| Formula | Space group | Functional | Result |
|---|---|---|---|
| CaRu2S6 | P-31m | hybrid DFT (HSE06) | volume of the conventional unit cell 161.1 Å³; number of formula units Z 1 |
| AgNiSn | I4/mmm | DFT (r2SCAN) | unit-cell volume (Z = 4) 201.7 Å³ |
| Cs2ThBr6 | Fm-3m | r²SCAN+rVV10 | unit cell volume (Z = 4) 1372 Å³ |
| Li2AcInSe3S | Cm | PET-OMat-S+D3(BJ) (machine-learned potential) | unit cell volume 372.0 Å³; number of formula units Z 2 |